According to GGA-PBEsol, Hg$_5$S$_2$Se$_3$ [R3m, #160] (remark: doubtful) has a lattice thermal conductivity in the c direction at 300 K of 0.761 W/m-K.

At the r²SCAN level, Sn$_2$HgMgAs$_4$ [I$\bar{4}$, #82] (remark: doubtful) shows a lattice thermal conductivity in the c direction at 300 K of 2.553 W/m-K.

At the rev-vdW-DF2 level, CaBr$_2$ [R$\bar{3}$m, #166] (remark: doubtful: two programs disagree under rev-vdW-DF2) shows a lattice thermal conductivity in the c direction at 300 K of 0.948 W/m-K.